{"formula": "CoNiIn2", "sg": "P4/mmm", "xc": "LDA", "magnetization M [μ_B/atom]": 0.10}
{"formula": "ScAlB2O6", "sg": "R-3, no. 148", "xc": "r²SCAN", "magnetization M [μ_B/atom]": 0.00}